Simulation summary

OFR2 predicts that Li$_{7}$Ni (Fm-3m) (fixed NiAg$_{7}$ cell) has a computed bandgap energy of 0.00 eV.
r²SCAN predicts that SbTaV$_{2}$ (Ama2) has a net magnetic moment μ of 0.00 μ_B/atom.
PBEsol+SOC gives CaCo$_{8}$Sn$_{4}$Sr (I422) a density of states N(E) averaged over approximately E$_{F}$ ± 0.4 eV of 1.210 states/eV per atom, a largest local magnetic moment (spin contribution) of 1.345 Bohr magnetons and a max. abs. orbital moment on a single atom of 0.082 Bohr magnetons.
r²SCAN gives ZrMn5Ga7 (Imm2) a largest sphere-integrated spin magnetisation of 3.12 Bohr magnetons.